{"formula": "tetragonal PdMoZrHf", "sg": "#99", "xc": "TPSS", "V/N [Å³/atom]": 18}
{"formula": "BaEuCl2F2", "sg": "P4mm", "xc": "r²SCAN", "V/N [Å³/atom]": 21}
{"formula": "rhombohedral Sc2C3N6", "sg": "#155", "xc": "PET-OMAD-S (machine-learned potential)", "V/N [Å³/atom]": 13}
{"formula": "trigonal MgBa2H6", "sg": "#164", "xc": "r²SCAN", "V/N [Å³/atom]": 14}
{"formula": "rhombohedral BiY2KO6", "sg": "#146", "case": "8 GPa", "xc": "r²SCAN", "V/N [Å³/atom]": 14}
{"formula": "tetragonal Fe4BaB4", "sg": "#86", "xc": "r²SCAN", "V/N [Å³/atom]": 12}
{"formula": "monoclinic CdAg2SiTe4", "sg": "#5", "xc": "PET-OMat-S (machine-learned potential)", "V/N [Å³/atom]": 32}